Calculated properties

We ran r2SCAN on Ti10Sn3Sb3 (P-62m) and found that its magnetic moment is 2.34 μB per formula unit.
We ran r2SCAN+U on Li3Ni2RhO6 (C2) and found that its net moment is 2.00 μB/formula unit.
We ran BLYP on CsGdCdSe3 (Cmcm) (remark: in its own antiferromagnetic order) and found that its net moment is 0.00 μB/formula unit.
We ran r2SCAN+U+rVV10 on FeRhO2(SO4) (P21/m) (remark: the magnetic order is undecided) and found that its net magnetic moment is 1.50 μB per formula unit.
When Ta2NbO4(PO4)2F (P21/c) is calculated with r2SCAN+rVV10, the total magnetic moment per formula unit is 0.00 μB.
We ran r2SCAN on BaMoS3 (P321) and found that its total spin moment is 0.00 μB/formula unit.
When NaY2I2Cl (I4/mmm) is calculated with r2SCAN+rVV10, the net magnetic moment is 0.00 μB per formula unit.
When Ca3Ni2Zn2Sb4 (P-3m1) is calculated with r2SCAN, the magnetic moment per formula unit is 0.76 μB.
We ran AM05+U+SOC on Nd2AuZnSi2 (P-6m2) (remark: another spin order may be lower) and found that its total spin moment is 6.71 μB/formula unit.
We ran r2SCAN+U on BaNi2O3 (I41/amd) and found that its total magnetic moment is 0.00 μB/formula unit.
We ran RPBE on TaCoMo (P3m1) (remark: another spin order may be lower) and found that its net moment per formula unit is 2.10 μB.
We ran r2SCAN on ErNi4B (P6/mmm) (remark: 4f moments left out) and found that its magnetic moment per formula unit is 0.00 μB.
When RhNbO4 (I41md) is calculated with r2SCAN, the total magnetic moment is 0.00 μB per formula unit.
When La2AuCoSb4 (P-4m2) is calculated with LDA (remark: another spin order may be lower), the net magnetic moment is 1.61 μB per formula unit.
When InGa3 (Pm-3m) is calculated with rev-vdW-DF2, the magnetic moment per formula unit is 0.00 μB.
We ran r2SCAN on MgAu2 (I4/mmm) and found that its magnetic moment is 0.00 μB per formula unit.